First-principles data

1. Ru₂CoPt₄Cu (space group P4/mmm), (001) in-plane biaxial strain of -1%: PBEsol+DMFT electronic specific heat coefficient 79.224 mJ/(mol K²)
2. Mo₃B₂ (space group Immm): r2SCAN ΔE_hull 109 meV/atom, cohesion energy 6.17 eV/atom, DOS(EF) 0.48 per eV per atom, γ_band 5.70 mJ/(mol K²), volumetric mass density 8.88 g/cm³; vs experimental value: Mo3B2 (tetragonal, P4/mbm): density = 9 g/cm³
3. Ca3YRh8 (space group R3m): r2SCAN ΔE_hull 0.0 meV/atom, cohesion energy 5.03 eV/atom, DOS(EF) 0.92 per eV per atom, γ_band 25.9 mJ/(mol K²), volumetric mass density 8.13 g/cm³
4. CaPdIn₄ (space group Cmcm): r2SCAN ΔE_hull 11 meV/atom, cohesion energy 3.16 eV/atom, DOS(EF) 0.32 per eV per atom, γ_band 4.50 mJ/(mol K²), volumetric mass density 7.10 g/cm³
5. InAl₅N₆ (space group P31m): r2SCAN lowest optical-branch frequency at the BZ center (negative for an imaginary mode) 177.7 cm-1, mean linear expansion coefficient α at 300 K 3.163 ppm/°C, Grüneisen coefficient at a temperature of 300 K 0.807, Cp (300 K) 188.9 J/(mol K), S at 298.15 K 138.7 J/(mol K)
6. TaNb (space group Fd-3m): PBEsol+DMFT (remark: doubtful: differences from other cells or methods may come from unequal k-meshes, smearings or other settings) electronic specific heat coefficient 6.892 mJ/(mol K²); vs experimental value: Nb0.5Ta0.5 (alloy, Im-3m): Sommerfeld coefficient = 6.53 mJ/(mol K²)
7. HfCrNi₆ (space group Pmm2): PBEsol+DMFT electronic specific heat coefficient 50.792 mJ/(mol K²)
8. Ni₂TiSiO₆ (space group P2₁/c): PET-OMat, harmonic, on a structure that the potential relaxed and DFT didn't upper-to-lower edge frequency ratio of the lowest phonon band gap (machine-learning potential, 1 if no gap) 1.01, zero-point vibrational energy (ZPVE) from a machine-learning interatomic potential 75.2 meV/atom, vibrational entropy at 298 K from a machine-learning potential 170 J/(mol K)
9. MgZn₅Ga₆ (space group P2/m): r2SCAN ΔE_hull 109 meV/atom, cohesion energy 2.11 eV/atom, DOS(EF) 0.32 per eV per atom, γ_band 9.1 mJ/(mol K²), volumetric mass density 6.56 g/cm³
10. bulk Ni₃Sb: r2SCAN relative formation volume ΔVf/V_elements -20.6 %, formation enthalpy ΔHf -38.88 kJ/mol, energy relative to competing phases 10.4 kJ/mol, Young's modulus 160 GPa, bulk modulus of elasticity 188 GPa, modulus of elasticity in shear 59 GPa
11. Ti₄Mo₃ (space group C2/m): r2SCAN ΔE_hull 9 meV/atom, cohesion energy 5.19 eV/atom, DOS(EF) 1.15 per eV per atom, γ_band 18.97 mJ/(mol K²), volumetric mass density 7.07 g/cm³
12. Ta13W3 (space group Amm2): r2SCAN ΔE_hull 23 meV/atom, cohesion energy 7.99 eV/atom, DOS(EF) 1.05 per eV per atom, γ_band 39.7 mJ/(mol K²), volumetric mass density 17.13 g/cm³, ΔEf with SOC -0.026 eV/atom